Within r2SCAN, SnP (space group I4mm) is found to have a ρλ along the worst axis of 71.1 ×10⁻¹⁶ Ω m².
Within r2SCAN, Fe2IrZn (space group P4/mmm) is found to have a ρλ along the worst axis of 14.0 ×10⁻¹⁶ Ω m² and a current spin polarization of 37 %.
MgRuSn (space group Imma) was studied in r2SCAN, where its ρλ along the worst axis equals 19.8 ×10⁻¹⁶ Ω m².
Hf3Ti2Ir3 (space group P63/mcm) was studied in r2SCAN, where its ρλ along the worst axis equals 26.4 ×10⁻¹⁶ Ω m².
Within r2SCAN, Ni5AuAl6 (space group Cmmm) is found to have a ρλ along the worst axis of 9.05 ×10⁻¹⁶ Ω m².
La5Ni (space group Cm) was studied in r2SCAN, where its ρλ along the worst axis equals 43.2 ×10⁻¹⁶ Ω m² and its current spin polarization equals 5 %.
CaMnZr2N4 (space group Cmcm) was studied in r2SCAN, where its ρλ along the worst axis equals 153 ×10⁻¹⁶ Ω m².
Within r2SCAN, Hf2Ir5Pt (space group Pbam) is found to have a ρλ along the worst axis of 15.7 ×10⁻¹⁶ Ω m².
Within r2SCAN, YIrSn (space group Pnma) is found to have a ρλ along the worst axis of 31.2 ×10⁻¹⁶ Ω m².
CaTaVIr2 (space group I-4m2) was studied in r2SCAN, where its ρλ along the worst axis equals 18.9 ×10⁻¹⁶ Ω m².
TiNi2Pd6 (space group C2/m) was studied in r2SCAN, where its ρλ along the worst axis equals 15.5 ×10⁻¹⁶ Ω m² and its current spin polarization equals 23 %.
NbNi9Cu2 (space group P4/mmm) was studied in r2SCAN, where its ρλ along the worst axis equals 20.2 ×10⁻¹⁶ Ω m² and its current spin polarization equals 25 %.
Ca5Pt3 (space group I4/mcm) was studied in r2SCAN, where its ρλ along the worst axis equals 37.2 ×10⁻¹⁶ Ω m².
Y2Mo3Si4 (space group P21/c) was studied in r2SCAN, where its ρλ along the worst axis equals 61.6 ×10⁻¹⁶ Ω m².
Ag2Au7Ge2 (space group Immm) was studied in r2SCAN, where its ρλ along the worst axis equals 14.7 ×10⁻¹⁶ Ω m².
Within r2SCAN, La4GaSnO (space group Cmcm) is found to have a ρλ along the worst axis of 38.6 ×10⁻¹⁶ Ω m².
Sr2Ir3CuGe4 (space group P-4m2) was studied in r2SCAN, where its ρλ along the worst axis equals 45.5 ×10⁻¹⁶ Ω m².
Zr6P2S (space group C2/m) was studied in r2SCAN, where its ρλ along the worst axis equals 24.1 ×10⁻¹⁶ Ω m².
Within r2SCAN, ScCoCuSi2 (space group I-4m2) is found to have a ρλ along the worst axis of 19.2 ×10⁻¹⁶ Ω m² and a current spin polarization of 57 %.
Ra2Am(BO3)2 (space group C2/m) was studied in r2SCAN, where its ρλ along the worst axis equals 923 ×10⁻¹⁶ Ω m² and its current spin polarization equals 99 %.
HfZrTiNb (space group P4mm) was studied in r2SCAN, where its ρλ along the worst axis equals 12.6 ×10⁻¹⁶ Ω m².
Within r2SCAN, BaPdCuAl (space group R3m) is found to have a ρλ along the worst axis of 40.5 ×10⁻¹⁶ Ω m².
YZrRhIr (space group P4mm) was studied in r2SCAN, where its ρλ along the worst axis equals 10.9 ×10⁻¹⁶ Ω m².
PtIr2Te6 (space group C2/m) was studied in r²SCAN+rVV10, where its ρλ along the worst axis equals 50.3 ×10⁻¹⁶ Ω m².
SrCaAu10 (space group Pmmm) was studied in r2SCAN, where its ρλ along the worst axis equals 20.6 ×10⁻¹⁶ Ω m².
Within r2SCAN, CoNiGe2 (space group Pmc21) is found to have a ρλ along the worst axis of 50.8 ×10⁻¹⁶ Ω m².
Rb2TlNpSe4 (space group P2/m) was studied in r²SCAN+rVV10, where its ρλ along the worst axis equals 656 ×10⁻¹⁶ Ω m².
Within r2SCAN, Ni5As (space group C2/m) is found to have a ρλ along the worst axis of 20.8 ×10⁻¹⁶ Ω m².
NdRhSn (space group P-62m) was studied in r2SCAN, where its ρλ along the worst axis equals 23.5 ×10⁻¹⁶ Ω m².
GaHfTa2N2 (space group P63/mmc) was studied in r2SCAN, where its ρλ along the worst axis equals 21.7 ×10⁻¹⁶ Ω m².
Sr6MgIn5 (space group Immm) was studied in r2SCAN, where its ρλ along the worst axis equals 25.8 ×10⁻¹⁶ Ω m² and its current spin polarization equals 7 %.
BaMg2Si2 (space group P21/m) was studied in r2SCAN, where its ρλ along the worst axis equals 569 ×10⁻¹⁶ Ω m².